Bi₂S₃(100) covered by Ta₂Se₃(101̄) / r2SCAN+rVV10 (remark: this method failed a lab check: work of separation) / work of interfacial separation 0.35 J/m^2
CsY₃Te₄ (R3̄m, rhombohedral), (0001) slab, alternate slab termination / r2SCAN+rVV10 / γ_surf 0.61 J/m^2
Y3Cu2Ga9 (C2/m), Sn substituting for Ga (6-fold site), 1 in 18 / SevenNet-0 (machine-learned potential) / substitutional energy 0.27 eV
Ba₅Au₂In (I4/mcm, tetragonal) / r2SCAN / saturation magnetisation μ_0M_s 0.013 T / spin polarization P at the Fermi energy 19 %
Hf₃SnO₈ (P2, monoclinic) / r2SCAN / dE_g/dP 43.2 meV/GPa / theoretical dE_g/d ln V -8.06 eV / theoretical volume deformation potential of the minimum direct band gap -7.72 eV / bulk modulus (K) 186 GPa
KPrP4O12 (C2/c) / r2SCAN / principal EFG component Vzz at the K site -0.93 ×10²¹ V/m² / asymmetry parameter of the electric field gradient at K 0.50 / size of the K NMR quadrupolar coupling CQ 1.35 MHz / highest zero-field quadrupole resonance frequency of the K nuclei 0.703 MHz
Pr₆Fe₁₃Hg (I4/mcm, tetragonal) / r2SCAN / D(EF) 0.77 per eV per atom
ScIrGe (Pnma), (001) surface, ending in Sc over Ge / r2SCAN / γ_surf 1.99 J/m^2